At the r2SCAN+rVV10 level, rhombohedral InSe(0001) with a ZrC(100) overlayer (remark: this method failed a lab check: work of separation) shows a work of separation of 0.56 J/m^2. According to r2SCAN+rVV10, FeAs$_2$(101) with a LiGa(100) overlayer (remark: this method failed a lab check: work of separation) has a work of separation of 2.09 J/m^2.